Calculated properties

compound	space group	system	theory	remark	CH4 dissociation barrier relative to the adsorbed molecule at the r2SCAN level [eV]	kinetic barrier to dissociative adsorption of CH4 gas with the r2SCAN meta-GGA [eV]	CH4 dissociation TS energy (r2SCAN) [eV]
Ga8SbAs7	F-43m	(110) surface	r2SCAN meta-GGA	on the GaAs side of (110), C next to Ga, H to As and Ga	1.85	1.767	1.77